{"compound": "h-boron nitride", "system": "boron-carbon pair (B_N–C_N)", "method": "PBE0", "remark": "B_N(+1) may not be converged", "pair binding energy for B_N¹⁺ + C_N⁰ → (B_N-C_N)¹⁺ (positive means attraction) [eV]": 2.01}
{"compound": "monoclinic hafnium dioxide", "space_group": "P2₁/c", "system": "calcium-niobium pair (Ca_Hf–Nb_Hf)", "method": "hybrid DFT (HSE06)", "pair binding energy for Ca_Hf²⁻ + Nb_Hf¹⁺ → (Ca_Hf-Nb_Hf)¹⁻ (positive means attraction) [eV]": 0.67, "pair binding energy for Ca_Hf²⁻ + Nb_Hf⁰ → (Ca_Hf-Nb_Hf)²⁻ (positive means attraction) [eV]": 0.14, "pair binding energy for Ca_Hf²⁻ + Nb_Hf¹⁻ → (Ca_Hf-Nb_Hf)³⁻ (positive means attraction) [eV]": -0.39}
{"compound": "β-Ga2O3", "space_group": "C2/m", "system": "S on O's site next to a vacancy of Ga", "method": "DFT (r2SCAN)", "remark": "S_O–v_Ga(+3) can rearrange into a lower defect; S_O–v_Ga can rearrange into a lower defect; v_Ga(+1) can rearrange into a lower defect; the host may rearrange around v_Ga(+1); v_Ga can rearrange into a lower defect", "pair binding energy for S_O²⁺ + V_Ga¹⁺ → (S_O-V_Ga)³⁺ (positive means attraction) [eV]": 6.85}
{"compound": "α-aluminium oxide", "system": "yttrium-oxygen pair (Y_Al–Oᵢ)", "method": "hybrid DFT (HSE06)", "remark": "Y_Al–O_i(-2) is lower with its parts further apart", "pair binding energy for Fermi energy at the conduction band edge (positive means attraction) [eV]": 0.87}
{"compound": "wurtzite gallium mononitride", "system": "fluorine-magnesium pair (F_N–Mg_Ga)", "method": "hybrid DFT (HSE06)", "pair binding energy for F_N²⁺ + Mg_Ga¹⁻ → (F_N-Mg_Ga)¹⁺ (positive means attraction) [eV]": 1.49, "pair binding energy for F_N⁰ + Mg_Ga¹⁻ → (F_N-Mg_Ga)¹⁻ (positive means attraction) [eV]": 0.75}
{"compound": "bromellite (beryllium monoxide)", "system": "hydrogen-hydrogen pair (Hᵢ–Hᵢ)", "method": "hybrid DFT (HSE06)", "pair binding energy for Hᵢ¹⁺ + Hᵢ¹⁺ → (Hᵢ-Hᵢ)²⁺ (positive means attraction) [eV]": -0.53, "pair binding energy for Hᵢ¹⁻ + Hᵢ¹⁺ → (Hᵢ-Hᵢ)⁰ (positive means attraction) [eV]": 2.51, "pair binding energy for Hᵢ¹⁻ + Hᵢ¹⁻ → (Hᵢ-Hᵢ)²⁻ (positive means attraction) [eV]": -0.30}
{"compound": "α-quartz silicon(IV) oxide", "space_group": "P3₂21", "system": "arsenic-magnesium pair (As_Si–Mg_Si)", "method": "hybrid DFT (HSE06)", "remark": "As_Si–Mg_Si(-3) has rearranged away from the named sites; the host may rearrange around As_Si–Mg_Si(-3); As_Si–Mg_Si(-3) may not be converged", "pair binding energy for As_Si¹⁻ + Mg_Si²⁻ → (As_Si-Mg_Si)³⁻ (positive means attraction) [eV]": -1.46}
{"compound": "sinoite (disilicon dinitride oxide)", "system": "vacancy-hydrogen pair (V_Si–Hᵢ)", "method": "PBE0", "remark": "the host may rearrange around v_Si–H_i(-1); the host may rearrange around v_Si(-2); v_Si can rearrange into a lower defect", "pair binding energy for V_Si²⁻ + Hᵢ¹⁺ → (V_Si-Hᵢ)¹⁻ (positive means attraction) [eV]": 3.52}
{"compound": "InGaZnO₄ (indium gallium zinc oxide)", "space_group": "P2/m", "system": "tungsten-vacancy pair (W_In–V_Ga), ordered alloy", "method": "PBE0", "remark": "W_In–v_Ga can rearrange into a lower defect; W_In(+3) may not be converged; v_Ga(-2) can rearrange into a lower defect; v_Ga can rearrange into a lower defect", "pair binding energy for W_In³⁺ + V_Ga²⁻ → (W_In-V_Ga)¹⁺ (positive means attraction) [eV]": 2.42}
{"compound": "ordered Hf₀.₅Zr₀.₅O₂", "space_group": "Pc", "system": "magnesium-titanium pair (Mg_Hf–Ti_Hf), ordered alloy", "method": "PBE0", "pair binding energy for Mg_Hf²⁻ + Ti_Hf⁰ → (Mg_Hf-Ti_Hf)²⁻ (positive means attraction) [eV]": 0.20, "pair binding energy for Mg_Hf²⁻ + Ti_Hf¹⁻ → (Mg_Hf-Ti_Hf)³⁻ (positive means attraction) [eV]": -0.22, "pair binding energy for Mg_Hf²⁻ + Ti_Hf²⁻ → (Mg_Hf-Ti_Hf)⁴⁻ (positive means attraction) [eV]": -0.52}
{"compound": "zincblende Si₀.₅Ge₀.₅", "system": "arsenic-vacancy pair (As_Si–V_Si), ordered alloy", "method": "DFT (r2SCAN)", "remark": "As_Si–v_Si(0) can rearrange into a lower defect", "pair binding energy for As_Si¹⁺ + V_Si¹⁻ → (As_Si-V_Si)⁰ (positive means attraction) [eV]": 0.40}
{"compound": "monoclinic ZrO2", "space_group": "P21/c", "system": "Nb on Zr's site next to a vacancy of Zr", "method": "hybrid DFT (HSE06)", "remark": "the host may rearrange around Nb_Zr–v_Zr(+1); the host may rearrange around v_Zr(0); v_Zr can rearrange into a lower defect", "pair binding energy for Nb_Zr¹⁺ + V_Zr⁰ → (Nb_Zr-V_Zr)¹⁺ (positive means attraction) [eV]": 0.21}
{"compound": "hafnon (hafnium(IV) silicate)", "system": "fluorine-vacancy pair (F_O–V_O)", "method": "hybrid DFT (HSE06)", "remark": "the host may rearrange around F_O(-1)", "pair binding energy for F_O¹⁻ + V_O⁰ → (F_O-V_O)¹⁻ (positive means attraction) [eV]": 0.19, "pair binding energy for F_O¹⁻ + V_O¹⁻ → (F_O-V_O)²⁻ (positive means attraction) [eV]": 0.37, "pair binding energy for F_O¹⁻ + V_O²⁻ → (F_O-V_O)³⁻ (positive means attraction) [eV]": -0.07}
{"compound": "4H-carborundum", "system": "phosphorus-carbon pair (P_C–Cᵢ)", "method": "hybrid DFT (HSE06)", "remark": "P_C–C_i(0) is lower with its parts further apart", "pair binding energy for P_C¹⁺ + Cᵢ¹⁻ → (P_C-Cᵢ)⁰ (positive means attraction) [eV]": 0.54}
{"compound": "β-trisilicon tetranitride", "system": "magnesium-oxygen pair (Mg_Si–O_N)", "method": "PBE0", "pair binding energy for Mg_Si⁰ + O_N¹⁺ → (Mg_Si-O_N)¹⁺ (positive means attraction) [eV]": 1.23, "pair binding energy for Mg_Si¹⁻ + O_N¹⁺ → (Mg_Si-O_N)⁰ (positive means attraction) [eV]": 1.75, "pair binding energy for Mg_Si²⁻ + O_N¹⁺ → (Mg_Si-O_N)¹⁻ (positive means attraction) [eV]": 2.61}
{"compound": "cubic scandium(III) oxide", "space_group": "Ia-3", "system": "zirconium-zirconium pair (Zr_Sc–Zr_Sc)", "method": "hybrid DFT (HSE06)", "pair binding energy for Zr_Sc¹⁺ + Zr_Sc¹⁺ → (Zr_Sc-Zr_Sc)²⁺ (positive means attraction) [eV]": -0.27, "pair binding energy for Zr_Sc¹⁻ + Zr_Sc¹⁺ → (Zr_Sc-Zr_Sc)⁰ (positive means attraction) [eV]": 0.69, "pair binding energy for Zr_Sc¹⁻ + Zr_Sc⁰ → (Zr_Sc-Zr_Sc)¹⁻ (positive means attraction) [eV]": 0.42, "pair binding energy for Zr_Sc¹⁻ + Zr_Sc¹⁻ → (Zr_Sc-Zr_Sc)²⁻ (positive means attraction) [eV]": 0.00}